Li4Ba3As4 (Immm) / r2SCAN shifted to the HSE06 gap / refractive index at 589 nm (along a) 3.06 / refractive index at 589 nm (along b) 3.28 / refractive index at 589 nm (along c) 3.15
amorphous Sb32Ge20Te48 / r2SCAN+rVV10 (remark: a learned potential made the glass) / density 5.772 g/cm³ / Young's modulus 24.499 GPa / mean coordination 2.852 / mean bond length 2.819 Å / formation energy 0.050 eV/atom
chalcopyrite copper aluminum sulfide, H in an interstitial position / r2SCAN with HSE06 band edges (remark: further charges may be stable) / transition level above valence band (+1/-1) 1.31 eV / transition level below conduction band (+1/-1) 1.85 eV
AgInSTe (I212121) / evGW@r2SCAN / computed band gap 1.07 eV
AgTaO(SeO3)2 (Cmcm, no. 63), (310)-oriented surface, OSe (out of O2Se) termination above 2 O, half a layer of Ag, Se, 2 O, O (out of O2Se) and Ta2O2, from the bulk band edges / DFT-HSE06 / surface ionization energy 6.27 eV
RbKBe2Cl6 (C2/c, no. 15) / r2SCAN+rVV10 / electron effective mass 0.48 m_e
Na3GaSn3S8 (R-3m, no. 166) / DFT-r2SCAN / nearest neighbours (Ga–S) 2.49 Å / nearest neighbours (Sn–S) 2.65 Å / nearest neighbours (Na–S) 2.86 Å
ScFe2RuC (P4/mmm, no. 123) / DFT-r2SCAN / plasma frequency 3.10 eV / rms Fermi velocity 3.67 ×10⁵ m/s / resistivity times mean free path 19.7 ×10⁻¹⁶ Ω m² / lowest plasma frequency 2.30 eV / highest plasma frequency 3.43 eV / resistivity times mean free path along best axis 16.1 ×10⁻¹⁶ Ω m²
La3BiO3 (C2/m, no. 12), holes / r2SCAN+SOC (remark: The undoped crystal's own electrons and holes change the coefficient by 10 μV/K or more up to 10¹⁸ per cm³ at 600 K and up to 10¹⁹ at 900 K, and the second set's often at heavier doping and lower temperature too. Those values hang on the gap, and on giving electrons and holes the same relaxation time. r2SCAN usually makes a gap too narrow. HSE06 gives these bands a gap of 0.89 eV) / Seebeck coefficient at 600 K (doping 1e+18 per cm³) 588 μV/K / Seebeck coefficient at 600 K (doping 1e+19 per cm³) 416 μV/K / Seebeck coefficient at 600 K (doping 1e+20 per cm³) 230 μV/K / Seebeck coefficient at 600 K (doping 1e+21 per cm³) 65 μV/K
bixbyite indium sesquioxide, vacancy–Zn complex (Va_In–Zn_In) / PBE0 (remark: the host may rearrange around Zn_In–v_In(+2); the host may rearrange around Zn_In(+1); the host may rearrange around v_In(+1)) / binding energy (positive if they attract) (Zn_In(+1) + v_In(+1) → Zn_In–v_In(+2)) 1.12 eV
PdSnSe2 (R-3m, no. 166) / DFT-HSE06 / lowest optical phonon at the zone centre (negative if imaginary) 93.43 cm⁻¹
Sn2PbSi (I-42d, no. 122) / DFT-r2SCAN / formation energy 0.16 eV/atom
Ca5SeS4 (C2/m) / DFT-r2SCAN / distance to the next valence band 0.00 eV
CeAm2N3 (Immm, no. 71) / DFT-r2SCAN / unscreened plasma energy of free electrons 1.70 eV / least unscreened plasma energy over polarisations 1.06 eV / lowest plasmon 13.58 eV / sunlight absorbed by an opaque piece 63 % / daylight through a 10 nm film 57 % / width of hyperbolic range 0.00 eV
MgPd4Sn5 (C2/m) / DFT-r2SCAN / formation energy -0.41 eV/atom
Ba4SrTe5 (I4/mmm, no. 139) / r2SCAN+rVV10 (remark: without LO-TO splitting) / highest zone-center phonon 134 cm-1
CoAm2(SO4)2(TeO3)2 (P-1, no. 2) / r2SCAN+U / site moments (Co) -2.61 μB / site moments (Am) 5.46 μB
Sr3Ag4Sn4 (Immm) / DFT-r2SCAN / plasma frequency 4.34 eV / rms Fermi velocity 6.49 ×10⁵ m/s / resistivity times mean free path 18.9 ×10⁻¹⁶ Ω m² / lowest plasma frequency 2.48 eV / highest plasma frequency 5.12 eV / resistivity times mean free path along best axis 14.4 ×10⁻¹⁶ Ω m²
Ba3ThSe7 (Imm2, no. 44), holes / r2SCAN+SOC (remark: The undoped crystal's own electrons and holes change the coefficient by 10 μV/K or more up to 10¹⁹ per cm³ at 900 K, and the second set's often at heavier doping and lower temperature too. Those values hang on the gap, and on giving electrons and holes the same relaxation time. r2SCAN usually makes a gap too narrow. HSE06 gives these bands a gap of 1.72 eV) / Seebeck coefficient at 900 K (doping 1e+18 per cm³) 153 μV/K / Seebeck coefficient at 900 K (doping 1e+19 per cm³) 549 μV/K / Seebeck coefficient at 900 K (doping 1e+20 per cm³) 362 μV/K / Seebeck coefficient at 900 K (doping 1e+21 per cm³) 169 μV/K
CrFe2Ir (I-4m2, no. 119) / DFT-r2SCAN / magnetisation 0.72 T / spin polarisation at Fermi level -41 %
Ca3Ru2O7 (Cmc21) / DFT-r2SCAN / magnetic moment 0.33 μB/atom
Ba2ScHO3 (I4mm, no. 107), at 300 kelvin / DFT-r2SCAN / median free path (heat carriers) 59 nm / median speed (heat carriers) 2.7 km/s / median lifetime (heat carriers) 21 ps
HfTiMn2 (Fm-3m, no. 225) / DFT-r2SCAN / reflectance (450 nm) 39 % / reflectance (550 nm) 37 % / reflectance (633 nm) 34 % / reflectance (650 nm) 35 %
Cs2Pb(SeO3)2 (R-3m, no. 166) / r2SCAN shifted to the HSE06 gap / refractive index at long wavelengths 1.85 / electronic permittivity 3.41 / refractive index at 589 nm 1.89 / birefringence at long wavelengths 0.115 / birefringence at 589 nm 0.125 / Abbe number 31